Crystal, Space group, Functional, Result
SnZr₂, "I4/mmm, No. 139", PET-MAD-S 1.6 (machine-learned potential), cell volume V 277.5 Å³; number of atoms in the cell 12; volume per atom 23.13 Å³
Mo₅Mn₃Er₈O₂₈, "C2, No. 5", r2SCAN+U, cell volume V (Z = 2) 1063 Å³
NO₃Cl, "P2₁, No. 4", r2SCAN+D4, cell volume V 164.5 Å³; number of formula units Z 2; volume per atom 16.45 Å³
PaTh₃Se₄, "I4/mmm, No. 139", r2SCAN+rVV10, cell volume V 405.4 Å³; number of formula units Z 2; volume per atom 25.34 Å³
BeCd3S2Se2, R3m, r²SCAN, "cell volume V (hexagonal axes, 24 atoms) 580.1 Å³; volume per atom 24.17 Å³"
InAsTe₃, "P2₁/m, No. 11", vdW-DF-cx, cell volume V (Z = 2) 290.9 Å³
alpha-InCuSe₂, -, PET-OMAD-S (machine-learned potential), cell volume V (16 atoms) 385.5 Å³
GaIn₅P₄Sb₂, "Pm, No. 6", BEEF-vdW, cell volume V 348.1 Å³; number of atoms in the cell 12
TaMoRh2, P4/mmm, PBEsol, cell volume V (12 atoms) 177.7 Å³
Rb4CdPu3O12, Im-3m, r²SCAN, cell volume V 627.2 Å³; number of formula units Z 2; volume per atom 15.68 Å³
Zn₃Cd₂Mg₂Se₇, "R3m, No. 160", SevenNet-0+D3(BJ) (machine-learned potential), cell volume V (hexagonal axes) 1061 Å³; number of formula units Z 3; volume per atom 25.26 Å³
WRh4Al3, I4/mmm, r²SCAN, cell volume V 223.4 Å³; number of formula units Z 2